DFT results

r²SCAN and r²SCAN+rVV10 predicts that C11H10Cl2N4OZn (Fdd2) has a refractive index for light polarized along the a axis of 1.698, an index of refraction for b-polarized light of 1.633 and a refractive index n_c (E ∥ c) of 1.633.